DFT results

HfTaNb (Cm) | PBEsol | unit cell volume (Z = 2): 112.1 Å³
KNa2YCl6 (R3) | PET-OMAD-S (machine-learned potential) | cell volume V (hexagonal axes): 835.5 Å³ | number of atoms in the cell: 30
Cs2AgPbCl6 (Fm-3m) | r2SCAN | volume of the unit cell (Z = 4): 1234 Å³
Si2GeO6 (C2) | PBEsol | cell volume V (18 atoms): 235.5 Å³ | volume per atom: 13.08 Å³
In2GaB6 (R-3m) | HSE06 | unit cell volume (hexagonal axes): 294.3 Å³ | number of formula units Z: 3
Sn4Ge3C (Pm) | PBE | cell volume (Z = 1): 210.7 Å³
LiLa2OsO6 (P21/c) | r2SCAN | unit-cell volume: 248.6 Å³ | number of atoms in the cell: 20 | volume per atom: 12.43 Å³
Fe3Pt2Pd (P4/mmm) | PBEsol | unit cell volume: 80.10 Å³ | number of atoms in the cell: 6 | volume per atom: 13.35 Å³
C20H13Br2P (P-1) | PET-OMat-S+D3(BJ) (machine-learned potential) | unit cell volume (72 atoms): 827.8 Å³
Sc2Zr2O7 (Cm) | r2SCAN | cell volume (22 atoms): 257.0 Å³
InB3Al4N8 (R3m) | PET-OMat-S (machine-learned potential) | unit-cell volume (hexagonal axes, 48 atoms): 455.3 Å³ | volume per atom: 9.486 Å³
Sc2GaAlS6 (Cm) | PBEsol | unit cell volume (20 atoms): 384.8 Å³ | volume per atom: 19.24 Å³
LiCdGa (Cmcm) | r2SCAN | conventional cell volume (12 atoms): 210.8 Å³ | volume per atom: 17.57 Å³
CaY2InN (P4/mmm) | PBEsol | cell volume V (Z = 1): 109.7 Å³
TaMo (P4/nmm) | SevenNet-l3i5 (machine-learned potential) | unit-cell volume (Z = 4): 135.4 Å³ | volume per atom: 16.93 Å³
AlYO3 (P3m1) | SevenNet-l3i5 (machine-learned potential) | volume of the conventional unit cell (Z = 1): 63.06 Å³
bct Sn (I4/mmm) | LAK | unit cell volume (2 atoms): 59.62 Å³
ThAu2Al2 (P4/nmm) | PET-OMat-S (machine-learned potential) | cell volume V: 203.8 Å³ | number of atoms in the cell: 10
In2PAs (P-4m2) | PBEsol | volume of the conventional unit cell: 214.2 Å³ | number of formula units Z: 2 | volume per atom: 26.77 Å³
Ba2LaTaO6 (C2/m) | PBEsol | volume of the unit cell (20 atoms): 319.7 Å³
FePd2Zn (P4/mmm) | r2SCAN | unit cell volume (4 atoms): 55.36 Å³ | volume per atom: 13.84 Å³
Ba2YZrO6 (C2/m) | r2SCAN | volume of the unit cell: 318.2 Å³ | number of formula units Z: 2 | volume per atom: 15.91 Å³
AlP2 (P6/mmm) | HSE06 | conventional cell volume (Z = 1): 46.08 Å³
Ba5HfN4F2 (Amm2) | r2SCAN | unit-cell volume: 527.8 Å³ | number of atoms in the cell: 24